- BaZn3 (Pmmn): r2SCAN principal EFG component V_zz at the Ba site -8.01 ×10²¹ V/m², EFG asymmetry (Ba) 0.65, Ba NQCC (absolute value) 45.7 MHz, highest-frequency Ba NQR line 24.4 MHz